{"formula": "Ti2CrB2", "sg": "P4/mbm", "xc": "r²SCAN", "conventional cell volume [Å³]": 107.5, "number of atoms in the cell": 10, "volume per atom [Å³]": 10.75}
{"formula": "MgYCu2Ga2", "sg": "P-3m1", "xc": "PET-OMat-S (machine-learned potential)", "cell volume V (Z = 1) [Å³]": 106.3}
{"formula": "tetragonal ordered ZnSe0.2Te0.8", "sg": "I-4, No. 82", "xc": "GGA-PBE", "unit-cell volume [Å³]": 585.8, "number of atoms in the cell": 20}
{"formula": "tetragonal Au3Cu2Ge", "sg": "P4/mmm, No. 123", "xc": "r²SCAN", "unit-cell volume (Z = 1) [Å³]": 94.32}
{"formula": "orthorhombic GaAl3As3Sb", "sg": "Ima2, No. 46", "xc": "GGA-PBEsol", "cell volume [Å³]": 781.5, "number of atoms in the cell": 32}
{"formula": "Mg2InS2Br3", "sg": "C2/m", "xc": "r²SCAN", "unit-cell volume [Å³]": 869.1, "number of formula units Z": 4, "volume per atom [Å³]": 27.16}
{"formula": "cubic ordered Na0.5K0.5Br", "sg": "Fm-3m, No. 225", "xc": "LDA", "cell volume [Å³]": 405.2, "number of atoms in the cell": 16, "volume per atom [Å³]": 25.32}
{"formula": "cubic Ba2CaWO6", "xc": "PBE0", "cell volume (Z = 4) [Å³]": 592.0}
{"formula": "tetragonal Au5Al", "sg": "P4/mmm, No. 123", "xc": "PET-OMAD-S (machine-learned potential)", "cell volume V (Z = 1) [Å³]": 99.90}
{"formula": "hexagonal LuAl3", "sg": "P6_3/mmc, No. 194", "xc": "r²SCAN+SOC", "unit cell volume (Z = 2) [Å³]": 146.6, "volume per atom [Å³]": 18.32}
{"formula": "TiCr5In2", "sg": "P-4m2", "xc": "r²SCAN", "unit cell volume [Å³]": 114.4, "number of formula units Z": 1}
{"formula": "TiPt3Ag2", "sg": "Cmmm", "xc": "BEEF-vdW", "volume of the conventional unit cell (Z = 2) [Å³]": 197.8, "volume per atom [Å³]": 16.49}